DFT results

Calculations on ordered Zn0.5Hg0.5TiO3 in R3, no. 146 with HSEsol yield a calculated smallest direct gap of 3.977 eV.
Calculations on Mn1 Rh6 V1 in P4/mmm, no. 123 with DFT-r2SCAN yield a formation energy of -0.33 eV/atom.
With DFT-PBEsol, we obtain for rock-salt CdO ((001) plane strained biaxially by -1.6%) a lowest optical phonon at the zone centre (negative if imaginary) of 206.5 cm⁻¹.
Calculations on F1 O1 V1 in C2, no. 5 with DFT-HSE06 yield a sizes of the largest moments within atomic spheres (V) of 1.52 μB.
With PET-MAD-S 1.6 (machine-learned potential), we obtain for Al1 Mo3 Pd1 Ti3 in R3, no. 146 an elastic constant C44 of 91.13 GPa, a Poisson's ratio (Hill average) of 0.289, a longitudinal speed of sound in a polycrystal of 6.107 km/s, a transverse speed of sound in a polycrystal of 3.325 km/s and an elastic Debye temperature of 443.1 K.
Calculations on an Au-on-Cu substitution (AuCu) in Co2 Cu1 Nb1 in Fm-3m, no. 225 (substituted fraction x = 1/8) with LAK yield a density of states within about 0.4 eV of the Fermi level of 0.462 states/eV per atom.
Calculations on a Cl-on-O substitution (ClO) in O19 Ta6 Te2 in P63/m, no. 176 (on the 12i (0.06, 0.63, 0.56) site) with r2SCAN+rVV10 with HSE06 band edges yield a zero phonon line (hole capture at charge -1) of 2.80 eV, a relaxation energy (hole capture at charge -1) of 1.25 eV, a mean phonon energy (hole capture at charge -1) of 50 meV, an emission peak if radiative (hole capture at charge -1) of 1.55 eV and an emission width at 300 K (hole capture at charge -1) of 0.68 eV.
With r2SCAN+rVV10, we obtain for CsZnCmS3 in Cmcm a distance to the next valence band of its spin of 0.00 eV.
Calculations on Cs1 In1 K2 O3 in C2/m, no. 12 with r2SCAN shifted to the HSE06 gap yield a refractive index at 589 nm (at 40° from c) of 1.75, a refractive index at 589 nm (along b) of 1.80 and a refractive index at 589 nm (at 49° from a) of 1.81.
With DFT-r2SCAN, we obtain for Ag1 Pd1 Zn4 in Cmmm, no. 65 an interband ε2 (0.5 eV) of 17, an interband ε2 (0.75 eV) of 18, an interband ε2 (1 eV) of 18, an interband ε2 (1.25 eV) of 29, an interband ε2 (1.5 eV) of 18 and an interband ε2 (2 eV) of 10.
Calculations on V12Zn3Ga in Pmmm with DFT-r2SCAN yield a net magnetic moment of 0.00 μB/atom.
Calculations on Pt2 V1 Zn1 in P4/mmm, no. 123 with DFT-r2SCAN yield a field gradient Vzz (V) of 3.66 ×10²¹ V/m², a quadrupole coupling size (V) of 4.60 MHz, a highest NQR line (V) of 0.985 MHz, a field gradient Vzz (Zn) of -0.76 ×10²¹ V/m² and a field gradient's asymmetry (Zn) of 0.55.
With DFT-r2SCAN, we obtain for a neutral Sc vacancy defect (VSc) in Ge10 Sc11 in I4/mmm, no. 139 (scandium chemical potential at its upper limit) a formation energy of 2.47 eV.
With DD-RSH-CAM, we obtain for an O vacancy defect (VO) in Cd(CH4N2S)2(SCN)2·2H2O in P-1, no. 2 (remark: further charges may be stable) a transition level above valence band (+2/0) of 1.74 eV and a transition level below conduction band (+2/0) of 4.72 eV.
With r2SCAN+rVV10, we obtain for cubic GaN (110) with a cubic Dy2O3 (110) overlayer a work of separation of 1.68 J/m², a shortest distance across of 1.88 Å and an interface dipole of -2.26 eV.
Calculations on La3Sb2Te in Immm with r2SCAN+rVV10 yield a reflectance (450 nm) of 35 %, a reflectance (550 nm) of 34 %, a reflectance (633 nm) of 33 % and a reflectance (650 nm) of 33 %.
Calculations on Er on Pb's site in rock-salt PbSe in Fm-3m (in the growth that favours it most) with r2SCAN+rVV10 with HSE06 band edges (remark: further charges may be stable) yield a formation energy with Fermi level at valence band top (charge +1) of -0.68 eV and a formation energy with Fermi level at valence band top (charge 0) of 0.04 eV.
With r2SCAN+rVV10, we obtain for I2 S2 U1 in C2/m, no. 12 a hole density of states mass of 19 m_e, an effective density of valence states at 300 K of 2e+21 per cm³ and a distance to the next valence band of its spin of 0.00 eV.
With DFT-r2SCAN, we obtain for Si6 V5 Zr5 in Amm2, no. 38 a magnetisation of 0.058 T and a spin polarisation at Fermi level of 8 %.
With r2SCAN+SOC, we obtain for P2 Pd1 Si3 in P1, no. 1 (remark: The undoped crystal's own electrons and holes change the coefficient by 10 μV/K or more up to 10¹⁸ per cm³ at 300 K, up to 10¹⁹ at 600 K and up to 10²⁰ at 900 K, and the second set's often at heavier doping and lower temperature too. Those values, of which some even have their sign reversed, hang on the gap, and on giving electrons and holes the same relaxation time. r2SCAN usually makes a gap too narrow. HSE06 gives these bands a gap of 0.35 eV) a undoped conductivity over relaxation time (300 K) of 0.20 ×10¹⁸ per Ω m s, a undoped conductivity over relaxation time (600 K) of 1.6 ×10¹⁸ per Ω m s and a undoped conductivity over relaxation time (900 K) of 4.3 ×10¹⁸ per Ω m s.
With r2SCAN+rVV10, we obtain for ordered Zr0.25Ti0.75S0.25Se1.75 in Cm, no. 8 (lattice parameters set to ZrSn3SSe7 values) (remark: doubtful: the cells may differ in a second way, such as a distortion that only some of them made, so their differences needn't come from the stated change) a calculated smallest direct gap of 0.467 eV.
With DFT-r2SCAN, we obtain for the (100) face of Al4 Au4 Ba3 in Immm, no. 71 a surface energy of 0.76 J/m2.
Calculations on Sc2Zr3NbN6 in C2/m with DFT-r2SCAN yield a reflectance (450 nm) of 52 %, a reflectance (550 nm) of 80 %, a reflectance (633 nm) of 84 % and a reflectance (650 nm) of 85 %.
With r2SCAN+rVV10, we obtain for Ba1 C1 Mn1 in P4/nmm, no. 129 a nearest neighbours (Mn–C) of 2.01 Å and a nearest neighbours (Ba–C) of 3.13 Å.